First-principles data

Compound & Space group & System & Functional & Remark & Result & expt. \\
\hline
Ta3NbS8 & R-3m & - & r2SCAN+rVV10 & - & Ta 5d orbital occupancy per atom 3.8; Nb 4d orbital occupancy per atom 4.0; S 3p orbital occupancy per atom 4.4; E$_{F}$-referenced center of mass of the occupied S 3p partial DOS -3.99 eV & - \\
BaGaSb$_{3}$ & Cc, monoclinic & - & r2SCAN+rVV10 & - & Ba 5p orbital occupancy per atom 6.0; Ba 5p-band center vs. VBM (occupied states) -13.60 eV; Ga 4s orbital occupancy per atom 1.2; Ga 4s-band center vs. VBM (occupied states) -6.58 eV; Ga 4p orbital occupancy per atom 2.1; Sb 5s orbital occupancy per atom 1.7 & - \\
SrFe$_{2}$NAs & Cmcm, orthorhombic & (100)-oriented surface, 7.7 Å film & DFT-HSE06 & - & computed band gap E$_{g}$ 0.00 eV & - \\
Sr$_{2}$PdIn & R3m, rhombohedral & - & r2SCAN+rVV10 & elastically unstable & stiffness coefficient c$_{11}$ 43.2 GPa; stiffness coefficient c$_{12}$ 44.8 GPa; stiffness coefficient c$_{13}$ 12.3 GPa; stiffness coefficient c$_{33}$ 20.1 GPa; stiffness coefficient c$_{44}$ 6.3 GPa; stiffness coefficient c$_{14}$ 2.6 GPa & - \\
HfVGaN & P-3m1, trigonal & - & DFT-r2SCAN & - & D(E$_{F}$) with spin-orbit interaction 0.32 per eV per atom & - \\
hexagonal close-packed Ru & - & -1.5% uniaxial strain along [11-20] & DFT-PBEsol & - & computed band gap E$_{g}$ 0.00 eV & unstrained Ru (hexagonal, P63/mmc): band gap = 0 eV (a metal, no gap) \\
RbSrHgBi & F-43m, cubic & - & r2SCAN+rVV10 & - & computed band gap E$_{g}$ 1.04 eV & - \\
hexagonal HfB$_{2}$ & - & - & DFT-r2SCAN & - & average QTAIM charge of Hf 1.68 e; average QTAIM charge of B -0.84 e & - \\